DFT results

With PBEsol+D3(BJ), we obtain for orthorhombic MgCaO$_{2}$ [Pmmn] a calculated lowest direct bandgap of 4.193 eV.

With DD-r2SCANH with spin-orbit coupling, we obtain for defect chalcopyrite zinc gallium telluride a calculated bandgap of 1.63 eV. As measured, it has a band gap of 1.35 eV (defect chalcopyrite, 298 K).

With r2SCAN+rVV10, we obtain for A15 V$_{3}$Ir a D(E) averaged from about 0.4 eV below to about 0.4 eV above E$_{F}$ of 0.719 states/eV per atom.

Calculations on orthorhombic chromium(III) oxychloride [Pmmn] with r2SCAN+U+rVV10 shifted to the HSE06 gap yield an index of refraction along a at a wavelength of 589 nm of 2.16, a n (E ∥ b, λ = 589 nm) of 2.07 and a n$_{c}$(589 nm) of 2.05.

With r2SCAN with spin–orbit coupling, we obtain for BiGaO2S [P4mm] a Seebeck coefficient along a at zero doping and T = 900 K of -381 uV/K and a S$_{c}$ (undoped, 900 K) of -824 uV/K.

Calculations on monoclinic Sr$_{6}$AlRu$_{2}$O$_{12}$ [C2/m] with r²SCAN yield a net magnetization of 0.00 μ_B/atom.

With HSE, we obtain for triclinic CsNH$_{2}$ [P1] a calculated direct band gap of 3.23 eV and a calculated band gap including spin-orbit coupling of 3.11 eV.

With HSE, we obtain for substitutional C on the O site (C$_{\mathrm{O}}$) in Gd2S3-type yttrium(III) oxide (Wyckoff 4c, x = 0.13, y = 0.25, z = 0.78) (remark: further charges may be stable) a (4+/+) charge transition level above the VBM of 2.35 eV, a (4+/+) charge transition level below the CBM of 1.92 eV, a (+/0) charge transition level above the VBM of 2.79 eV, a (+/0) charge transition level below the CBM of 1.49 eV, a (0/−) charge transition level above the VBM of 3.33 eV and a (0/−) charge transition level below the CBM of 0.95 eV.